WK3O4F [P-43m, no. 215] / TASK (remark: doubtful) / CBM effective mass 6.96 m_0
TiNpMnO6 [P-31c, no. 163] / r2SCAN+U / CBM effective mass 5.00 m_0
VCrY2O8 [F222, no. 22] / r2SCAN+U / CBM effective mass 2.80 m_0
IrMg3O6 [R-3, no. 148] / HSE / CBM effective mass 2.40 m_0
NpRb2Br4Cl2 [C2/m, no. 12] / r2SCAN+rVV10 / CBM effective mass 6.60 m_0
MgIrTaO6 [P42nm] / r²SCAN / CBM effective mass 6.00 m_0
BaCaZnO3 [Cmcm] / r²SCAN / CBM effective mass 0.43 m_0
HgZnCdMgS4 [I-4, no. 82] / HSE / CBM effective mass 0.19 m_0
ZrPm3Li3Se8 [R-3m, no. 166] / r2SCAN+rVV10 / CBM effective mass 0.56 m_0
MnEuLi3N3 [R-3, no. 148] / r²SCAN / CBM effective mass 1.50 m_0
ScNaP2S6 [Fdd2, no. 43] / r²SCAN / CBM effective mass 4.96 m_0
K4RuO5 [C2] / r²SCAN / CBM effective mass 15.00 m_0
GaBiTe [Cm, no. 8] / r2SCAN+rVV10 / CBM effective mass 0.34 m_0
Na2Li2NiF6 [P-31m] / r2SCAN+U / CBM effective mass 26.00 m_0
C12H10Cl2ZnN2O4 [P-1, no. 2] / r2SCAN+D3(BJ) / CBM effective mass 2.48 m_0
C8H5FeNO2S [P21/m] / r2SCAN+rVV10 / CBM effective mass 7.80 m_0